Simulation summary

| Compound | Space group | System | Theory | Isomer shift against α-iron (Fe) [mm/s] | Quadrupole splitting (Fe) [mm/s] | Field gradient Vzz (Fe) [×10²¹ V/m²] | Field gradient's asymmetry (Fe) | Spin moment in atomic sphere (Fe) [μB] |
|---|---|---|---|---|---|---|---|---|
| triclinic F₆FeTl₂ | P-1, no. 2 | Fe-57 Mossbauer data | r2SCAN | 0.55 | 0.34 | 1.82 | 0.82 | 3.94 |